crystal	space group	functional	result
Mg6GaAl	Amm2	DFT (r2SCAN)	cell volume 329.4 Å³; number of formula units Z 2
ordered Ba0.5Sr0.5TiO3	Amm2	DFT-PBE	cell volume 256.8 Å³; number of atoms in the cell 20
InMnVF6	P312	DFT (r2SCAN)	cell volume (Z = 1) 148.3 Å³
Cu2MgSnTe4	P-42m	r2SCAN+rVV10	cell volume (8 atoms) 236.0 Å³